Computed values

- KPdCl2F [P4/mmm]: r2SCAN energy above hull (E_hull) 37 meV/atom, atomisation energy per atom 3.25 eV per atom, crystallographic density Dx 3.74 g/cm³
- cobalt pyroborate (Co2B2O5) [P-1]: r2SCAN+U energy above hull (E_hull) 24 meV/atom, crystallographic density Dx 4.16 g/cm³
- C7H11LaN10O6 [I2_12_12_1]: r2SCAN+rVV10 energy above hull (E_hull) 209 meV/atom, atomisation energy per atom 4.83 eV per atom, crystallographic density Dx 2.15 g/cm³
- Li2BaCaAs2 [P-3m1]: r2SCAN energy above hull (E_hull) 4 meV/atom, atomisation energy per atom 3.37 eV per atom, crystallographic density Dx 4.00 g/cm³
- Ge3TeSe2 [P3m1]: r2SCAN+rVV10 energy above hull (E_hull) 55 meV/atom, atomisation energy per atom 3.48 eV per atom, crystallographic density Dx 5.75 g/cm³, formation energy with SOC -0.125 eV per atom
- tetraphosphorus hexasulfide (P4S6) [P2_1/m]: r2SCAN+rVV10 energy above hull (E_hull) 15 meV/atom, atomisation energy per atom 3.46 eV per atom, crystallographic density Dx 2.23 g/cm³
- La5AgAl2 [I4/mcm]: r2SCAN energy above hull (E_hull) 65 meV/atom, atomisation energy per atom 3.96 eV per atom, crystallographic density Dx 5.68 g/cm³
- Li3NpBr8 [C2/m]: r2SCAN+rVV10 energy above hull (E_hull) 95 meV/atom, atomisation energy per atom 3.27 eV per atom, crystallographic density Dx 4.49 g/cm³
- BaPa(PO4)2 [C2/c]: r2SCAN energy above hull (E_hull) 0.0 meV/atom, atomisation energy per atom 6.27 eV per atom, crystallographic density Dx 5.77 g/cm³, formation energy with SOC -3.099 eV per atom
- CsLuGeS3 [P21/m]: r2SCAN+rVV10 energy above hull (E_hull) 35 meV/atom, atomisation energy per atom 4.65 eV per atom, crystallographic density Dx 4.68 g/cm³
- Cl3F [Cmc21]: r2SCAN+rVV10 energy above hull (E_hull) 41 meV/atom, atomisation energy per atom 1.55 eV per atom, crystallographic density Dx 2.24 g/cm³
- BaAl2O(BO3)2 [R32]: r2SCAN energy above hull (E_hull) 18 meV/atom, atomisation energy per atom 6.52 eV per atom, crystallographic density Dx 3.02 g/cm³